DFT-r2SCAN gives monoclinic Ca3Au8Sb3 (C2/m) an Au 5d orbital occupancy per atom of 9.8, a band center ε_5d − E_F of occupied Au states of -4.65 eV, a Sb 5s orbital occupancy per atom of 1.8, a band center ε_5s − E_F of occupied Sb states of -9.77 eV, a Sb 5p orbital occupancy per atom of 4.0 and a band center ε_5p − E_F of occupied Sb states of -3.60 eV.
DFT-HSE06 gives trigonal Cs3SrSn2Cl9 (P-3m1) a calculated minimum direct band gap of 3.06 eV, a calculated band gap in the presence of spin-orbit coupling of 2.87 eV and a calculated direct gap E_g,dir with spin-orbit coupling included of 2.87 eV.
r2SCAN+rVV10 predicts that C28H29ClCuN3O4 (P1) has a closest H–C contact distance of 1.08 angstrom, a closest N–C contact distance of 1.35 angstrom, a smallest carbon–carbon separation d_min of 1.38 angstrom, a closest O–Cl contact distance of 1.45 angstrom and a closest N–Cu contact distance of 2.00 angstrom.
DFT-r2SCAN gives tetragonal CaRh4Ge6 (I-42m) a volume per atom of 17.5 A^3/atom.
r2SCAN+U predicts that CoSiF6 (R-3) has an averaged Co self-IFC of 198 N/m, an averaged Si self-IFC of 616 N/m and an averaged F self-IFC of 192 N/m.
G0W0@r2SCAN gives Zn(C2H3O2)2·2H2O (C2/c) (gap: G0W0) a calculated G0W0 direct quasiparticle gap of 8.76 eV.
r2SCAN+rVV10 predicts that hexagonal LaHBr2 (P6_3/mmc) (for T = 300 K) has a κ_L along a in a single 100 nm grain of 5.8 W/mK, a grain-interior phonon thermal conductivity parallel to b at 100 nm grain size of 5.8 W/mK and a κ_L along c in a single 100 nm grain of 0.69 W/mK.
DFT-HSE06 gives the nitrogen-germanium pair (N_O–Ge_In) in cubic In2O3 (remark: shallow levels aren't counted) a lower limit of the stable charge-state range of 0 e.
EAM (force field) gives MgZrAu (P4/nmm) (remark: without LO-TO splitting) a highest-frequency Γ mode without LO–TO splitting of 257 cm-1.
DFT-r2SCAN gives palmierite-type Sr3V2O8(01-15) (O-terminated, with 2 O beneath, from the bulk band edges) a surface IP of 6.81 eV.
DFT-r2SCAN gives hexagonal La3AgGeS7 (P6_3) a c_v at 298 K of 0.336 kJ/(kg K).
DFT-r2SCAN gives tetragonal Ba5In (P4/mmm) a largest sphere-integrated spin magnetic moment of 0.22 Bohr magnetons.
r2SCAN+rVV10 predicts that KLaHgSe3 (Cmcm) has an E_above_hull of 16 meV per atom, a cohesive energy (E_coh) of 3.80 eV atom⁻¹, a mass density of 5.68 g/cm3 and a formation enthalpy with spin-orbit coupling of -1.475 eV atom⁻¹.
DFT-r2SCAN gives orthorhombic Ag2AuPS4 (Fmm2) a V_zz at the Ag nucleus of 3.67 ×10²¹ V/m², a V_zz at the P nucleus of -2.63 ×10²¹ V/m² and a P quadrupolar asymmetry parameter η_Q of 0.67.
DFT-r2SCAN predicts that Cs2SnHgBr6 (R-3) (+3.6% biaxial strain in the (0001) plane) has a volume per atom of 38.1 A^3/atom.
r2SCAN, for the best-conducting or the mean polarisation predicts that hexagonal PrRh6P4 (P-6) (remark: above a zero of ε1 at 0.86 eV that is too damped to count) has a lowest plasmon energy for the most conductive or the average polarisation of 18.82 eV.